DFT results

Q: What does PBEsol+DMFT give for NbPSe in Immm?
A: The electronic heat capacity coefficient γ is 3.138 mJ/(mol K²).